AsBi3Ga4 [P-43m] by GGA-PBEsol -> density of electronic states g(E) within roughly 0.2 eV on either side of the Fermi level 0.084 states/eV per atom, Voigt–Reuss–Hill shear modulus 22.84 GPa, E_Hill 58.88 GPa, C11 68.39 GPa, C12 35.47 GPa, C44 28.46 GPa